crystal & symmetry & system & method & remark & result & experimental value \\
\hline
K3Nd2ErO6 & C2/m & - & r2SCAN & 4f levels left out & calculated band gap 4.21 eV & - \\
B2DyNi2 & C2/c & (11-1) surface plane, Dy-terminated, with Ni beneath & r2SCAN & - & tensile surface stress averaged over directions 1.6 N/m & - \\
Sc$_{2}$Rh$_{4}$ZnAl & P4/mmm & - & r2SCAN & - & nearest neighbours (Rh–Al) 2.66 Å; nearest neighbours (Sc–Rh) 2.66 Å; nearest neighbours (Rh–Zn) 2.69 Å & - \\
MnCoPtGa & F$\bar{4}$3m & - & r2SCAN & - & calculated band gap 0.00 eV & - \\
monolayer ZrNCl on AuAl2(111) & - & - & r2SCAN+rVV10 & - & unrelaxed work of separation 0.351 J/m²; spacing 2.884 Å; work function of the contact 4.347 eV; change of vacuum level on adding the sheet 0.353 eV & - \\
ordered Tl$_{3}$Te$_{1.5}$S$_{0.5}$ & C2/m & - & r2SCAN+rVV10 & - & calculated band gap 0.00 eV & - \\
Pt$_{2}$Sn$_{3}$ deposited on GaN(0001) & - & - & r2SCAN with HSE06 band edges & this method failed its lab check & electron barrier 1.02 eV; hole barrier 2.13 eV & - \\
Au2CeGeZn & I4mm & - & r2SCAN & - & net moment 0.00 μB/atom & - \\
Ca$_{2}$MnAl$_{2}$Si$_{3}$O$_{13}$ & P2$_{1}$/m & - & r2SCAN+U & - & field gradient Vzz (Mn) 7.75 ×10²¹ V/m²; field gradient's asymmetry (Mn) 0.49; quadrupole coupling size (Mn) 61.8 MHz; highest NQR line (Mn) 17.8 MHz & - \\
Mg$_{5}$Ga$_{3}$ & I4/mcm & - & r2SCAN & - & states at the Fermi level per eV per atom of its element (Ga 4s) 0.065; states at the Fermi level per eV per atom of its element (Ga 4p) 0.58 & - \\
ZnPbSn$_{4}$N$_{2}$ & P$\bar{6}$m2 & - & rev-vdW-DF2 & doubtful: it includes the strain energy of another functional's geometry & energy of formation 0.23 eV/atom & - \\
K$_{2}$HgO$_{2}$(101) with a Zr$_{3}$Al$_{3}$C$_{5}$(0001) overlayer & - & - & r2SCAN+rVV10 & this method failed a lab check: work of separation & work of separation 1.81 J/m² & - \\
PtN2S2 & C2/m & electrons & HSE06 + SOC & - & highest power factor over relaxation time (300 K) 76 ×10¹⁰ W/(m K² s); highest power factor over relaxation time (600 K) 120 ×10¹⁰ W/(m K² s); highest power factor over relaxation time (900 K) 140 ×10¹⁰ W/(m K² s) & - \\
IrB$_{3}$ & P6$_{3}$/mmc & - & r2SCAN & - & states at the Fermi level per eV per atom of its element (Ir 5d) 1.00; states at the Fermi level per eV per atom of its element (B 2p) 0.18 & - \\
Y$_{2}$Pt$_{6}$GaB & R$\bar{3}$m & - & r2SCAN & - & states at the Fermi level 0.19 per eV per atom & - \\
MnCo$_{2}$Al$_{3}$ & I4/mmm & - & PBEsol & - & net moment 0.26 μB/atom & - \\
CuIn$_{2}$PS$_{2}$ & Cm & - & HSE06 & - & calculated band gap 1.15 eV & - \\
W2RhIr5 & Amm2 & - & r2SCAN & - & absorption of a small sphere in water (400 to 700 nm) 6.0 μm²/μm³; absorption of a small sphere in water (700 to 1350 nm) 3.5 μm²/μm³ & - \\
ordered Sr$_{0.8}$Ca$_{0.2}$O & I4/m & point defect $\mathrm{F_{O}}$, Wyckoff site 2b, x = 0, y = 0, z = 0.5, growth conditions minimizing the defect formation energy & r2SCAN with HSE06 band edges & further charges may be stable & formation energy with Fermi level in mid gap -1.17 eV & - \\
IZO glass (Zn:In = 60:40) & - & - & r2SCAN+rVV10 & a learned potential made the glass & electronic dielectric constant 4.50; static dielectric constant 14.6 & - \\
Nd$_{8}$CoGa$_{3}$ & P6$_{3}$mc & - & r2SCAN & - & field gradient Vzz (Co) 1.56 ×10²¹ V/m²; field gradient's asymmetry (Co) 0.00; quadrupole coupling size (Co) 15.8 MHz; highest NQR line (Co) 3.39 MHz; field gradient Vzz (Ga) 2.73 ×10²¹ V/m²; field gradient's asymmetry (Ga) 0.92 & - \\
SrPt$_{3}$Si & P4mm & - & PBEsol & - & calculated band gap 0.00 eV & - \\
Pd2Si & P-62m & - & r2SCAN & - & elastic constant (C11) 253 GPa; elastic constant (C12) 182 GPa; elastic constant (C13) 169 GPa; elastic constant (C33) 206 GPa; elastic constant (C44) 103 GPa & - \\
In$_{4}$Se & I4/m & - & r2SCAN+rVV10 & - & volume 25.4 Å³/atom & - \\
Ag$_{3}$Sc$_{3}$ZrS$_{8}$ & R$\bar{3}$m & - & r2SCAN & - & bulk over shear modulus 4.70; longitudinal sound speed 4.43 km/s; transverse sound speed 1.80 km/s; mean sound speed 2.04 km/s; Debye temperature 222 K; minimum lattice thermal conductivity 0.59 W/(m K) & - \\
NiAl(110) on a ZrO$_{2}$($\bar{1}$11) (baddeleyite type) substrate & - & - & r2SCAN+rVV10 & this method failed a lab check: a work of adhesion's change between two substrates & work of separation 1.02 J/m²; work of adhesion (at most twice the metal's surface energy) 1.02 J/m²; contact angle 119 degrees & - \\
Ti$_{2}$CuAl$_{3}$ & P3m1 & - & PBEsol & - & elastic constant C33 249.4 GPa; elastic constant C44 46.86 GPa; Poisson's ratio (Hill average) 0.328; longitudinal speed of sound in a polycrystal 6.128 km/s; transverse speed of sound in a polycrystal 3.104 km/s; elastic Debye temperature 415.3 K & - \\
Tl$_{2}$GeTe$_{3}$O$_{12}$ & R$\bar{3}$m & - & r2SCAN shifted to the HSE06 gap & - & refractive index at 589 nm (across c) 2.01; refractive index at 589 nm (along c) 2.06 & - \\
Ce3ONSe2 & C2/m & - & HSE06 & - & calculated band gap 1.49 eV & - \\
rhombohedral chromium(III) iodide & - & - & r2SCAN + SOC & - & magnetic anisotropy constant 0.39 MJ/m³; magnetic anisotropy energy 0.34 meV per magnetic atom; magnetic anisotropy field 3.9 T; magnetic hardness parameter 2.77; bound on the energy product 13 kJ/m³; spin magnetisation 0.25 T & saturation magnetisation = 0.269 T (BiI3 type); CrI3 (P3112): magnetic anisotropy constant = 0.31 MJ/m³ (1.5 K, K1) \\
Ti2MoN4 & P63/mmc & - & r2SCAN & - & net moment 0.00 μB/atom & - \\
Ag$_{2}$H$_{2}$F$_{5}$ & C2/m & - & r2SCAN shifted to the HSE06 gap & - & refractive index at long wavelengths 2.97; electronic permittivity 8.81; birefringence at long wavelengths 2.476; birefringence at 589 nm 1.148; onset of direct absorption at 1 per μm 0.74 eV; calculated onset above band gap 0.17 eV & - \\